Calculated properties

At the r2SCAN level, Na5TiNb3O12 (space group P3) (remark: with a line 86% as strong at 133 cm⁻¹) shows a Raman shift of the strongest line from 120 to 400 cm⁻¹ of 195 cm-1.